DFT results

monoclinic ScTe3 in #11 / vdW-DF-cx / magnetic moment per formula unit: 0.00 μB
orthorhombic NiFe2 in #71 / DFT (r2SCAN) (remark: doubtful: it relaxed to a cell whose proportions differ from the given one's by over 8%) / magnetic moment per formula unit: 6.48 μB
TiAlN2 in P3m1 / r²SCAN+rVV10 / total spin moment per formula unit: 0.21 μB
monoclinic Ni3PtFe3Mn in #8 / DFT (r2SCAN) (remark: not the ground state) / total spin moment: 15.28 μB/formula unit
tetragonal K3SiH3S2 in #108 / HSEsol / net moment: 0.00 μB/formula unit
cubic Cu6LuN8 in #225 / DFT (PBEsol) (remark: another spin order may be lower) / net magnetic moment: 1.77 μB/formula unit
orthorhombic CdPbLi2Te4 in #31 / r²SCAN+rVV10 / magnetic moment: 0.00 μB per formula unit
orthorhombic TlS in #71 / r²SCAN+rVV10 / total magnetic moment: 0.00 μB/formula unit
Ag5Au3Si2 in P21/m / DFT (r2SCAN) / magnetic moment per formula unit: 0.00 μB
tetragonal CoF4 in #139 / r²SCAN+U (remark: the magnetic order is undecided) / total moment μ_tot: 0.00 μB per formula unit
wurtz-stannite CdLi2SiS4 / r²SCAN+rVV10 / total magnetic moment: 0.00 μB/formula unit
KTmAgO2 in P21/m / DFT (r2SCAN) (remark: 4f moments left out) / magnetic moment: 0.00 μB/formula unit
orthorhombic Zn3Cs2S4 in #72 / DFT (PBE) / total spin moment: 0.00 μB/formula unit
cubic Ti4CdCu3O12 in #204 / DFT (r2SCAN) (remark: in its own antiferromagnetic order) / net moment per formula unit: 0.00 μB
monoclinic FeCl2·2H2O in #12 / r²SCAN+U+rVV10 / total magnetic moment: 0.00 μB per formula unit
L12-ordered Fe3Pt / DFT (PBEsol) / total moment μ_tot: 7.90 μB per formula unit